Simulation summary

S2SeSn2Te (P3m1) (in the Zr2S2SeTe lattice) was studied in rVV10 (remark: without LO-TO splitting), where its highest zone-center phonon frequency equals 298 cm⁻¹.
Ag2MnAlSe4 (I-4) was studied in r2SCAN+rVV10 (remark: without LO-TO splitting), where its highest zone-center phonon frequency equals 348 cm⁻¹.
Within DFT (r2SCAN), Ca5O15Ta4 (P-3m1) (remark: has imaginary modes; without LO-TO splitting) is found to have a highest zone-center phonon frequency of 943 cm⁻¹.
C3H5NO2SZn (P212121) was studied in r2SCAN+rVV10 (remark: without LO-TO splitting), where its highest zone-center phonon frequency equals 3537 cm⁻¹.
Within PET-OMat-S (machine-learned potential), Ba2Ga7Sn (P-4m2) (remark: without LO-TO splitting) is found to have a highest zone-center phonon frequency of 186 cm⁻¹.
Within DFT (PBEsol), CdSbAs (P3m1) (remark: without LO-TO splitting) is found to have a highest zone-center phonon frequency of 167 cm⁻¹.
Within r2SCAN+rVV10, CsCl-type SrTe (Pm-3m) (remark: without LO-TO splitting) is found to have a highest zone-center phonon frequency of 81 cm⁻¹.
Experiment gives unstrained Nb2O5 (N, C2/m) a highest zone-centre phonon of 995 cm⁻¹ (298 K). R-Nb2O5 ([010] axis strained uniaxially by -2%) was studied in DFT (PBEsol) (remark: without LO-TO splitting), where its highest zone-center phonon frequency equals 819 cm⁻¹.
Within DFT (PBEsol), AlAs4In2Sc (R3m) (remark: without LO-TO splitting) is found to have a highest zone-center phonon frequency of 351 cm⁻¹.
Within PET-MAD-S 1.6 (machine-learned potential), AlIn3N3Sb (Pm) (remark: without LO-TO splitting) is found to have a highest zone-center phonon frequency of 677 cm⁻¹.
AlBBaF2O3 (P63/m) was studied in DFT (r2SCAN) (remark: without LO-TO splitting), where its highest zone-center phonon frequency equals 1290 cm⁻¹.
Cd6HgTe7 (R3m) was studied in DFT (PBEsol) (remark: without LO-TO splitting), where its highest zone-center phonon frequency equals 160 cm⁻¹.
Within DFT (PBEsol), Rh2Ru4TaTi (P4/mmm) (remark: without LO-TO splitting) is found to have a highest zone-center phonon frequency of 232 cm⁻¹.
Sc2HfAg (P4/mmm) was studied in hybrid DFT (HSE06) (remark: without LO-TO splitting), where its highest zone-center phonon frequency equals 170 cm⁻¹.
Within DFT (PBEsol), Fe2NpSi2 (I4/mmm) ((001) in-plane biaxial strain of +3%) (remark: without LO-TO splitting) is found to have a highest zone-center phonon frequency of 431 cm⁻¹.
Within DFT (r2SCAN), O2Sc (P-1) (uniaxially strained by +3% along [001], zero transverse strain) (remark: without LO-TO splitting) is found to have a highest zone-center phonon frequency of 1071 cm⁻¹.
Within DFT (r2SCAN), Ca4TaNbN6 (C2) (remark: without LO-TO splitting) is found to have a highest zone-center phonon frequency of 772 cm⁻¹.
Within DFT (r2SCAN), NbP4O12 (C2/c) (remark: without LO-TO splitting) is found to have a highest zone-center phonon frequency of 1351 cm⁻¹.
hcp Ru (P63/mmc) (+1.5% uniaxial strain along [0001]) was studied in DFT (LDA) (remark: without LO-TO splitting), where its highest zone-center phonon frequency equals 249 cm⁻¹.
Within DFT (r2SCAN), CrH2 (I4/mmm) (remark: without LO-TO splitting) is found to have a highest zone-center phonon frequency of 1161 cm⁻¹.
Within hybrid DFT (HSE06), Hf2NiW (P4/mmm) (remark: without LO-TO splitting) is found to have a highest zone-center phonon frequency of 171 cm⁻¹.
Ag3Ba2LiY2 (I4mm) (uniaxially strained by -1.5% along [001], zero transverse strain) was studied in MACE-MPA-0 (machine-learned potential) (remark: without LO-TO splitting), where its highest zone-center phonon frequency equals 280 cm⁻¹.
Within DFT (r2SCAN), Al2Au2Ce (P4/nmm) (remark: without LO-TO splitting) is found to have a highest zone-center phonon frequency of 321 cm⁻¹.
Within PET-OMat-S (machine-learned potential), Mo2S2SeTe (P21/m) (remark: doubtful: it relaxed to a cell whose proportions differ from the given one's by over 8%; without LO-TO splitting) is found to have a highest zone-center phonon frequency of 438 cm⁻¹.
Within r2SCAN+U, MnO7P2V (C2) (remark: without LO-TO splitting) is found to have a highest zone-center phonon frequency of 1118 cm⁻¹.
F6MnV (R-3) was studied in DFT (PBEsol) (remark: not the ground state; without LO-TO splitting), where its highest zone-center phonon frequency equals 551 cm⁻¹.
CrB-type BNb ((001) in-plane biaxial strain of -1.6%) was studied in SevenNet-0 (machine-learned potential) (remark: without LO-TO splitting), where its highest zone-center phonon frequency equals 599 cm⁻¹.
Ba2V2Se2OF2 (I4/mmm) (+0.75% uniaxial strain along [100]) was studied in DFT (r2SCAN) (remark: not the ground state; without LO-TO splitting), where its highest zone-center phonon frequency equals 360 cm⁻¹.
GaGdIr3Y (R3m) (at 12 gigapascals) was studied in PET-OMat-S (machine-learned potential) (remark: without LO-TO splitting), where its highest zone-center phonon frequency equals 306 cm⁻¹.
Within DFT (PBEsol), As2BaIrRu (I-4m2) (remark: without LO-TO splitting) is found to have a highest zone-center phonon frequency of 264 cm⁻¹.
HfNi5 (Cmmm) (on the lattice of HfPd5) was studied in DFT (PBEsol) (remark: without LO-TO splitting), where its highest zone-center phonon frequency equals 134 cm⁻¹.
BaCoFeP2 (I-4m2) was studied in DFT (r2SCAN) (remark: without LO-TO splitting), where its highest zone-center phonon frequency equals 412 cm⁻¹.